Simulation summary

1. orthorhombic Zn$_4$Cu$_4$Zr$_3$ in Immm, No. 71: r2SCAN meta-GGA interband ε2 (3 eV) 12, interband ε2 (5 eV) 7.6
2. LiCdBO3 in P-6: r2SCAN meta-GGA elastic constant (C11) 191 GPa, elastic constant (C12) 75.9 GPa, elastic constant (C13) 57.2 GPa, elastic constant (C33) 132 GPa, elastic constant (C44) 11.1 GPa
3. tetragonal Ag$_4$Sc$_3$Ca in P4/mmm, No. 123: r2SCAN meta-GGA permittivity at 633 nm (ε1) -3.2, permittivity at 633 nm (ε2) 8.5
4. monoclinic IrNiMo in P2$_1$/m, No. 11: r2SCAN meta-GGA energy of formation -0.21 eV per atom
5. monoclinic PaRb$_2$CsO$_4$ in C2/m, No. 12: r2SCAN meta-GGA quadrupole coupling size (Rb) 23.3 MHz, highest NQR line (Rb) 12.5 MHz, field gradient Vzz (Pa) 58.6 ×10²¹ V/m², field gradient's asymmetry (Pa) 0.36
6. monoclinic Sn$_3$AgSr$_2$ in Cm, No. 8: r2SCAN meta-GGA interband ε2 (0.5 eV) 35, interband ε2 (0.75 eV) 27, interband ε2 (1 eV) 30, interband ε2 (1.25 eV) 26, interband ε2 (1.5 eV) 23, interband ε2 (2 eV) 20
7. orthorhombic Ba$_3$Ge$_2$Si in Pnma, No. 62: r2SCAN meta-GGA electrons per atom (filled shells, Ba 5p) 6.0, band centre from the Fermi level (filled shells, Ba 5p) -13.88 eV, electrons per atom (filled shells, Ge 4s) 1.6, band centre from the Fermi level (filled shells, Ge 4s) -7.71 eV, electrons per atom (filled shells, Ge 4p) 3.7, band centre from the Fermi level (filled shells, Ge 4p) -1.55 eV
8. monoclinic TiScLa$_2$O$_6$ in P2$_1$/c, No. 14: r2SCAN+U electrons per atom (filled shells, La 5d) 1.2, band centre from the valence band top (filled shells, La 5d) -5.18 eV, electrons per atom (filled shells, La 4f) 0.2, band centre from the valence band top (filled shells, La 4f) -4.21 eV, electrons per atom (filled shells, Sc 3d) 1.2, band centre from the valence band top (filled shells, Sc 3d) -5.19 eV
9. rhombohedral MnAg$_6$F$_{12}$(11$\bar{2}$0) surface in R$\bar{3}$, No. 148, terminated by AgF over AgF and F: r2SCAN meta-GGA outer atoms move out from slab middle (Ag) -1.06 Å, outer atoms move out from slab middle (F) -0.55 Å
10. tetragonal AlGaPd$_{14}$ in P4/mmm, No. 123: r2SCAN meta-GGA states at the Fermi level per eV per atom of its element (Pd 4d) 1.02, states at the Fermi level per eV per atom of its element (Ga 4s) 0.059, states at the Fermi level per eV per atom of its element (Ga 4p) 0.20, states at the Fermi level per eV per atom of its element (Al 3p) 0.18
11. orthorhombic Zn$_2$CsHP$_2$O$_8$(111) surface in Cmce, No. 64, terminated by half a plane of Cs over 2 O: r2SCAN meta-GGA mean surface energy 0.48 J/m², empty surface states below conduction bottom 0.11 eV, mean tensile surface stress averaged over directions 0.0 N/m
12. orthorhombic silicon diselenide (010) on zinc-blende zinc telluride (110): r2SCAN+rVV10 work of separation 0.16 J/m², shortest distance across 3.22 Å, interface dipole -0.13 eV
13. Ni3In2S2 in R-3m: r2SCAN meta-GGA electrons per atom (filled shells, Ni 3d) 8.8, band centre from the Fermi level (filled shells, Ni 3d) -2.24 eV, electrons per atom (filled shells, In 5s) 1.4, band centre from the Fermi level (filled shells, In 5s) -5.68 eV, electrons per atom (filled shells, In 5p) 1.9, electrons per atom (filled shells, S 3p) 4.5
14. IrVSe4 in Cm: r2SCAN+rVV10 reflectance (450 nm) 44 %, reflectance (550 nm) 41 %, reflectance (633 nm) 40 %, reflectance (650 nm) 40 %
15. rhombohedral PtNiMn$_2$Sb$_2$ in R3m, No. 160: r2SCAN meta-GGA mean Bader basin volume (Mn) 12.8 Å³, mean Bader basin volume (Ni) 14.8 Å³, mean Bader basin volume (Pt) 23.4 Å³, mean Bader basin volume (Sb) 23.6 Å³
16. ScZrPd6 in P4/mmm: r2SCAN meta-GGA resistivity from phonons at 300 K (in the basal plane) 6.705 μΩ cm, resistivity from phonons at 300 K (along c) 8.423 μΩ cm, electron-phonon coupling constant λ 0.081, electrons' mean free path at 300 K 39.40 nm